Q: What does r2SCAN give for Ag₂PdO₂ in Immm, No. 71?
A: The conventional cell volume is 136.5 Å³ and the number of formula units Z is 2.

Q: What does PBEsol give for BaSr₂O₃ in Immm, No. 71?
A: The unit cell volume (Z = 2) is 227.6 Å³ and the volume per atom is 18.96 Å³.

Q: What does PBE give for NbVC in P3m1, No. 156?
A: The unit cell volume is 37.80 Å³ and the number of atoms in the cell is 3.

Task: estimate the r2SCAN+rVV10 result for CuC₂S₂ in P6/mmm, No. 191.
Answer: volume of the conventional unit cell (15 atoms) 230.5 Å³ and volume per atom 15.37 Å³

Task: estimate the PET-OMat-S (machine-learned potential) result for CaNiPd3Ga6 in P-6m2.
Answer: volume of the unit cell (11 atoms) 186.3 Å³

Q: What does r2SCAN give for Pt₃Zn in Cmmm, No. 65?
A: The unit cell volume is 118.4 Å³, the number of atoms in the cell is 8 and the volume per atom is 14.80 Å³.

Task: estimate the r2SCAN result for LaMg₂Ni in Cmcm, No. 63.
Answer: volume of the unit cell (Z = 4) 357.0 Å³

Task: estimate the r2SCAN result for Hg₂SiS₄ in I4̄2m, No. 121.
Answer: cell volume V (14 atoms) 347.7 Å³